MnNi₄Ga₃ in R-3m; r²SCAN; magnetic moment 0.57 μB/atom
ZnHfN₂ in P3m1; HSE06; theoretical least direct gap 3.78 eV; theoretical band gap with spin-orbit coupling 3.31 eV
Ba₃Mg₂Sb₄ in C2/m; r2SCAN + SOC (remark: The undoped crystal's own electrons and holes change the coefficient by 10 μV/K or more up to 10²⁰ per cm³ at 300 K, up to 10²⁰ at 600 K and up to 10²⁰ at 900 K, and the second set's often at heavier doping and lower temperature too. Those values, of which some even have their sign reversed, hang on the overlap, and on giving electrons and holes the same relaxation time. r2SCAN can close a real gap. HSE06 gives these bands no gap); undoped Seebeck coefficient with scattering by density of states (300 K) -20 μV/K; undoped Seebeck coefficient with scattering by density of states (600 K) -39 μV/K; undoped Seebeck coefficient with scattering by density of states (900 K) -56 μV/K
TaW₇ in P4/mmm; r²SCAN; electron phonon coupling lambda 0.18; three lowest branches share of lambda 14 %; superconducting temperature 0.00 K; superconducting temperature anisotropic 0.00 K; Sommerfeld coefficient with phonon enhancement 6.8 mJ/(K² mol of formula units); states of both spins at Fermi level 0.31 per eV per atom
Ba₂PaWO₆ in Fm-3m; r2SCAN+U; mean Bader charge (Ba) 1.59 e; mean Bader charge (Pa) 2.83 e; mean Bader charge (W) 2.09 e; mean Bader charge (O) -1.35 e
YCuSe₂ in P2/m, Zr_Y center, 1f position, fractional coordinates 0, 0.5, 0.5, optimal growth conditions for forming this defect; r2SCAN with HSE06 band edges; formation energy with Fermi level in mid gap 0.49 eV
CdMnBr₄ in R-3m, Ga_Mn center, 1 out of 4; HSE06; theoretical widest gap near the Fermi level 0.941 eV; theoretical gap between filled and empty levels 0.485 eV; net spin moment of the cell 14.02 μB; largest spin moment on one atom 4.560 μB
fluorite-type PtSn₂ in Fm-3m, under biaxial strain of -2.4% in the (110) plane; OFR2; theoretical band gap 0.00 eV
Mo₃Co₂Si₃ in Cmcm; r²SCAN; shear modulus 109 GPa; Young's modulus 285 GPa
Mn3CrO8 in P63mc, at 300 K; r2SCAN+U; median free path (heat carriers) 89 nm; median speed (heat carriers) 4.0 km/s; median lifetime (heat carriers) 21 ps
Nd₂Fe₁₇N₃ in R-3m; r²SCAN; net moment without 4f moments 44.80 μB per formula unit; magnetisation without 4f moments 1.85 T; spin polarisation at Fermi level percent without 4f moments 3
SrPd₃Ga₅ in Cmcm; r²SCAN; width of hyperbolic range 0.00 eV; mean interband ε2 from 800 to 2500 nm 45
NiAs-type chromium(II) selenide(11-20) slab; r2SCAN+rVV10; surface energy 0.82 J/m2
VPt₂Se₄Te₂ in C2/m; rVV10; bulk modulus 48 GPa
Sr₃Rh₄Sb₄ in I-43m; r²SCAN; field gradient Vzz (Sr) -12.7 ×10²¹ V/m²; field gradient's asymmetry (Sr) 0.00; quadrupole coupling size (Sr) 93.7 MHz; highest NQR line (Sr) 15.6 MHz; field gradient Vzz (Rh) -0.44 ×10²¹ V/m²; field gradient's asymmetry (Rh) 0.00
C11H19ClNNbOSi in P-1; r2SCAN+rVV10; quadrupole coupling size (Nb) 101 MHz; highest NQR line (Nb) 15.9 MHz; field gradient Vzz (Si) 4.07 ×10²¹ V/m²; field gradient's asymmetry (Si) 0.53; field gradient Vzz (O) -6.06 ×10²¹ V/m²; field gradient's asymmetry (O) 0.91